DFT-r2SCAN gives Gd2IrMgO6 (P2_1/c) a band gap pressure coefficient of -4.5 meV/GPa, a calculated hydrostatic deformation potential of the gap (dE_g/dlnV) of 0.81 eV, a calculated aV (lowest direct gap) of 0.91 eV, a d ln M/d ln V of 0.04 and a bulk modulus (K) of 179 GPa.
r2SCAN+rVV10 predicts that ZnIn2SnSb4 (I-42m) has a band gap pressure coefficient of 104 meV/GPa, a calculated hydrostatic deformation potential of the gap (dE_g/dlnV) of -4.93 eV, a calculated aV (lowest direct gap) of -4.93 eV and a bulk modulus (K) of 47.3 GPa.
DFT-r2SCAN predicts that CaAgF4 (I41/a) has a band gap pressure coefficient of 0.4 meV/GPa, a calculated hydrostatic deformation potential of the gap (dE_g/dlnV) of -0.02 eV, a calculated aV (lowest direct gap) of -0.50 eV, a d ln M/d ln V of -0.13 and a bulk modulus (K) of 53.9 GPa.
DFT-r2SCAN predicts that CGd2N2O2 (P-3m1) has a band gap pressure coefficient of 39.9 meV/GPa, a calculated hydrostatic deformation potential of the gap (dE_g/dlnV) of -4.93 eV, a d ln M/d ln V of 0.02 and a bulk modulus (K) of 124 GPa.
DFT-r2SCAN gives CdS2Zn (Pmc2_1) a band gap pressure coefficient of 43.6 meV/GPa, a calculated hydrostatic deformation potential of the gap (dE_g/dlnV) of -2.97 eV, a calculated aV (lowest direct gap) of -2.97 eV and a bulk modulus (K) of 68.1 GPa. Experiment gives Cd0.5Zn0.5S (alloy) a pressure slope of the gap of 53 meV/GPa.
DFT-r2SCAN predicts that B6Cu9O22Ti2 (P-1) has a band gap pressure coefficient of 2.8 meV/GPa, a calculated hydrostatic deformation potential of the gap (dE_g/dlnV) of -0.10 eV, a calculated aV (lowest direct gap) of -0.11 eV, a d ln M/d ln V of -0.02 and a bulk modulus (K) of 37.6 GPa.
r2SCAN+U gives Fe2O13V4 (P2_1/c) a band gap pressure coefficient of 12.5 meV/GPa, a calculated hydrostatic deformation potential of the gap (dE_g/dlnV) of -0.45 eV, a d ln M/d ln V of 0.01 and a bulk modulus (K) of 35.9 GPa.
r2SCAN+U gives AsLiMnO4 (Pnma) a band gap pressure coefficient of -26.7 meV/GPa, a calculated hydrostatic deformation potential of the gap (dE_g/dlnV) of 2.21 eV, a calculated aV (lowest direct gap) of 2.41 eV, a d ln M/d ln V of 0.05 and a bulk modulus (K) of 83.0 GPa.